{"formula": "AgCuS (copper silver sulfide)", "sg": "Cmcm", "xc": "DFT-LDA", "remark": "doubtful: it relaxed to a cell whose proportions differ from the given one's by over 8%", "volume of the unit cell [Å³]": 196.7, "number of formula units Z": 4}
{"formula": "Ag2CuSn", "sg": "Imm2", "xc": "PET-OMat-S (machine-learned potential)", "volume of the unit cell [Å³]": 143.3, "number of formula units Z": 2, "volume per atom [Å³]": 17.91}
{"formula": "BTaW", "sg": "Cmcm", "xc": "r²SCAN", "volume of the unit cell (12 atoms) [Å³]": 153.7, "volume per atom [Å³]": 12.81}
{"formula": "Hf2Nb7", "sg": "C2/m", "xc": "HSE", "volume of the unit cell [Å³]": 339.0, "number of formula units Z": 2, "volume per atom [Å³]": 18.83}
{"formula": "MnP-type platinum monosilicide", "xc": "rev-vdW-DF2", "volume of the unit cell [Å³]": 122.1, "number of formula units Z": 4}
{"formula": "O6Pb2TcTi", "sg": "Pnc2", "xc": "r²SCAN+U", "volume of the unit cell [Å³]": 251.2, "number of atoms in the cell": 20}
{"formula": "CuMgO2", "sg": "Amm2", "xc": "GGA-PBE", "volume of the unit cell (8 atoms) [Å³]": 89.43, "volume per atom [Å³]": 11.18}
{"formula": "Ge2N3Na", "sg": "Cmc21", "xc": "GGA-PBE", "volume of the unit cell [Å³]": 302.4, "number of formula units Z": 4}
{"formula": "Co7Ge6Sc4", "sg": "Im-3m", "xc": "r²SCAN", "volume of the unit cell [Å³]": 474.6, "number of formula units Z": 2, "volume per atom [Å³]": 13.96}
{"formula": "AsBi3Te6", "sg": "R3m", "xc": "rev-vdW-DF2", "volume of the unit cell (hexagonal axes) [Å³]": 988.1, "number of formula units Z": 3}
{"formula": "Fe3Pt", "sg": "P2/m", "xc": "GGA-PBEsol", "volume of the unit cell [Å³]": 50.50, "number of atoms in the cell": 4}
{"formula": "Co2Be11", "sg": "I-43m", "xc": "r²SCAN", "volume of the unit cell (Z = 4) [Å³]": 435.8}
{"formula": "Nb10SnPb", "sg": "C2/m", "xc": "HSE", "volume of the unit cell [Å³]": 443.5, "number of formula units Z": 2, "volume per atom [Å³]": 18.48}
{"formula": "TiMnCoGa", "sg": "F-43m", "xc": "r²SCAN", "volume of the unit cell (16 atoms) [Å³]": 215.8}
{"formula": "HfN (hafnium(III) nitride)", "sg": "P63/mmc", "xc": "CHGNet 0.3.0 (machine-learned potential)", "volume of the unit cell (4 atoms) [Å³]": 48.18}
{"formula": "FeSc5Te6", "sg": "P-31m", "xc": "PET-OMat-S (machine-learned potential)", "volume of the unit cell (12 atoms) [Å³]": 303.2}
{"formula": "Nb2S9", "sg": "P-1", "xc": "r²SCAN+rVV10", "volume of the unit cell (22 atoms) [Å³]": 493.0, "volume per atom [Å³]": 22.41}
{"formula": "BaCl4Cs2", "sg": "I-42d", "xc": "r²SCAN+rVV10", "volume of the unit cell (Z = 4) [Å³]": 938.6}
{"formula": "CsLi3N12", "sg": "C2/m", "xc": "r²SCAN", "volume of the unit cell (32 atoms) [Å³]": 479.4}
{"formula": "Bi4Hf4LiRe16Ta14", "sg": "P4/mmm", "xc": "r²SCAN", "volume of the unit cell (Z = 1) [Å³]": 713.7}
{"formula": "CrPdPt4", "sg": "Pmmm", "xc": "GGA-PBEsol", "volume of the unit cell (Z = 1) [Å³]": 86.29}
{"formula": "GeSi5", "sg": "P3m1", "xc": "GGA-PBEsol", "volume of the unit cell [Å³]": 122.7, "number of atoms in the cell": 6}
{"formula": "LiO4Ti2", "sg": "C2/m", "xc": "r²SCAN", "volume of the unit cell (Z = 4) [Å³]": 297.1, "volume per atom [Å³]": 10.61}
{"formula": "CsCoFeF6", "sg": "C2/c", "xc": "PBE+U", "volume of the unit cell [Å³]": 594.0, "number of atoms in the cell": 36, "volume per atom [Å³]": 16.50}